{"compound": "β-Cu2P2O7", "space_group": "C2/m", "method": "PBE+U+D3(BJ)", "remark": "not the ground state", "total magnetic moment [μB per formula unit]": 2.00}
{"compound": "Tb4PTe3", "space_group": "Cmmm", "method": "r2SCAN meta-GGA", "remark": "4f moments left out", "total magnetic moment [μB per formula unit]": 0.00}
{"compound": "CaBe2Ge2-type NdNi2As2", "method": "DFT (PBEsol)", "remark": "4f moments left out", "total spin moment [μB/formula unit]": 0.00}
{"compound": "Ta3Te2", "space_group": "I4/mmm", "method": "r2SCAN+D4", "total magnetic moment [μB per formula unit]": 0.00}
{"compound": "Hf3TiN4", "space_group": "Cmmm", "method": "r2SCAN meta-GGA", "net moment per formula unit [μB]": 0.00}
{"compound": "CoNiSi", "space_group": "Pnma", "method": "r2SCAN meta-GGA", "total spin moment per formula unit [μB]": 0.64}
{"compound": "Sr2Mg3CdAs4", "space_group": "Cm", "method": "r2SCAN+rVV10", "magnetic moment [μB/formula unit]": 0.00}
{"compound": "KNO2", "space_group": "Cm", "method": "r2SCAN meta-GGA", "net magnetic moment [μB per formula unit]": 0.00}
{"compound": "NiCoF6", "space_group": "P-1", "method": "r2SCAN+U", "magnetic moment per formula unit [μB]": 0.00}
{"compound": "SbF3", "space_group": "P63", "method": "r2SCAN+rVV10", "total spin moment [μB/formula unit]": 0.00}
{"compound": "KNaSr2Bi2", "space_group": "I-42d", "method": "DFT (PBE)", "net magnetic moment [μB per formula unit]": 0.00}
{"compound": "BaZnOTe", "space_group": "P3m1", "method": "HSEsol", "magnetic moment [μB per formula unit]": 0.00}
{"compound": "La4CuAl3O12", "space_group": "C2/c", "method": "r2SCAN meta-GGA", "total magnetic moment per formula unit [μB]": 0.00}
{"compound": "V2O3F4", "space_group": "Cc", "method": "r2SCAN+U", "net moment per formula unit [μB]": 0.00}
{"compound": "Cu4Ge2HI4Br", "space_group": "P3m1", "method": "HSE06+D3", "magnetic moment per formula unit [μB]": 0.00}
{"compound": "ScTiCu", "space_group": "P-62m", "method": "DFT (PBEsol)", "magnetic moment [μB per formula unit]": 0.42}
{"compound": "EuAuSiGe2", "space_group": "Cmmm", "method": "PBE+U", "remark": "another spin order may be lower", "net moment [μB/formula unit]": 7.07}
{"compound": "MnRh2", "space_group": "C2/m", "method": "r2SCAN+rVV10", "remark": "not the ground state", "total spin moment [μB/formula unit]": 3.54}
{"compound": "L12 Ni3Pd", "method": "DFT-LDA", "net magnetic moment per f.u. [μB]": 2.36}
{"compound": "Sr2Pt(OH)2S2", "space_group": "C2/m", "method": "HSE06 hybrid DFT", "total magnetic moment per formula unit [μB]": 0.00}
{"compound": "Th2MnAl3", "space_group": "P6_3/mmc", "method": "r2SCAN meta-GGA", "magnetic moment per formula unit [μB]": 3.59}
{"compound": "KCrO3F", "space_group": "P1", "method": "r2SCAN meta-GGA", "total magnetic moment [μB per formula unit]": 0.00}
{"compound": "SrGe2O5", "space_group": "Pbam", "method": "r2SCAN meta-GGA", "magnetic moment per formula unit [μB]": 0.00}
{"compound": "skutterudite EuRu4Sb12", "method": "r2SCAN meta-GGA", "remark": "the magnetic order is undecided", "total magnetic moment [μB/formula unit]": 6.40}
{"compound": "MnAuLi", "space_group": "I4mm", "method": "DFT (PBEsol)", "remark": "another spin order may be lower", "total magnetic moment per formula unit [μB]": 4.04}
{"compound": "DyNiIn2", "space_group": "Cmcm", "method": "r2SCAN+SOC", "remark": "another spin order may be lower", "total magnetic moment [μB per formula unit]": 4.93}
{"compound": "Zr6SnSi2", "space_group": "P-62m", "method": "r2SCAN meta-GGA", "magnetic moment [μB per formula unit]": 0.00}
{"compound": "K3Ta3O6(BO3)2", "space_group": "P-62m", "method": "r2SCAN+rVV10", "total magnetic moment [μB per formula unit]": 0.00}
{"compound": "CaCuSeF", "space_group": "P4/nmm", "method": "r2SCAN meta-GGA", "net magnetic moment [μB/formula unit]": 0.00}
{"compound": "Cu3SiO4", "space_group": "C2", "method": "r2SCANh", "net moment per formula unit [μB]": 0.00}
{"compound": "Sc2Si2Te3Se2S", "space_group": "P1", "method": "r2SCAN+rVV10", "magnetic moment [μB/formula unit]": 0.00}
{"compound": "GdMg3Be(BF4)7F4", "space_group": "P1", "method": "r2SCAN+rVV10", "remark": "the magnetic order is undecided", "total magnetic moment [μB per formula unit]": 7.00}